First-principles data

VRuAs (space group F-43m, cubic) | r2SCAN | Kurtz–Perry effective second-harmonic generation coefficient d_KP 19.7 pm/V | max. d_SHG (all polarizations parallel) 27.0 pm/V | refraction index 5.044 | Miller's rule coefficient Δ 0.001 pm/V
CaTaO2N (space group Pmc21) | r2SCAN | Kurtz–Perry effective second-harmonic generation coefficient d_KP 12.8 pm/V | max. d_SHG (all polarizations parallel) 26.2 pm/V | Miller's rule coefficient Δ 0.097 pm/V
bismuth magnesium titanate (space group R3, rhombohedral) | r2SCAN | Kurtz–Perry effective second-harmonic generation coefficient d_KP 8.55 pm/V | max. d_SHG (all polarizations parallel) 11.0 pm/V | Miller's rule coefficient Δ 0.079 pm/V
Zn2Ga2O5 (space group R3m, rhombohedral) | r2SCAN | Kurtz–Perry effective second-harmonic generation coefficient d_KP 0.96 pm/V | max. d_SHG (all polarizations parallel) 1.37 pm/V | Miller's rule coefficient Δ 0.034 pm/V
6H-carborundum | r2SCAN | Kurtz–Perry effective second-harmonic generation coefficient d_KP 6.06 pm/V | max. d_SHG (all polarizations parallel) 10.5 pm/V | Miller's rule coefficient Δ 0.034 pm/V
ordered Mg0.5Hg0.5S (space group R3m, rhombohedral) | r2SCAN | Kurtz–Perry effective second-harmonic generation coefficient d_KP 21.9 pm/V | max. d_SHG (all polarizations parallel) 29.6 pm/V | Miller's rule coefficient Δ 0.195 pm/V
Y3CuGeS7 (space group P6_3, hexagonal) | r2SCAN | Kurtz–Perry effective second-harmonic generation coefficient d_KP 3.90 pm/V | max. d_SHG (all polarizations parallel) 4.69 pm/V | Miller's rule coefficient Δ 0.018 pm/V
YAsS3 (space group Ama2, orthorhombic) | r2SCAN | Kurtz–Perry effective second-harmonic generation coefficient d_KP 10.1 pm/V | max. d_SHG (all polarizations parallel) 14.0 pm/V | Miller's rule coefficient Δ 0.091 pm/V
GaAl2P3 (space group Cc) | r2SCAN | Kurtz–Perry effective second-harmonic generation coefficient d_KP 19.9 pm/V | max. d_SHG (all polarizations parallel) 27.9 pm/V | Miller's rule coefficient Δ 0.059 pm/V
GeSiON2 (space group P2_1, monoclinic) | r2SCAN | Kurtz–Perry effective second-harmonic generation coefficient d_KP 1.57 pm/V | max. d_SHG (all polarizations parallel) 2.66 pm/V | Miller's rule coefficient Δ 0.103 pm/V
ordered CdTe0.5S0.5 (space group P-4m2, tetragonal) | r2SCAN | Kurtz–Perry effective second-harmonic generation coefficient d_KP 25.5 pm/V | max. d_SHG (all polarizations parallel) 34.9 pm/V | Miller's rule coefficient Δ 0.140 pm/V
La4NS3Cl3 (space group P6_3mc, hexagonal) | r2SCAN | Kurtz–Perry effective second-harmonic generation coefficient d_KP 3.53 pm/V | max. d_SHG (all polarizations parallel) 8.51 pm/V | Miller's rule coefficient Δ 0.049 pm/V